We ran DFT (PBEsol) on GaSiCN (P3m1) and found that its cell volume (4 atoms) is 43.07 Å³ and its volume per atom is 10.77 Å³.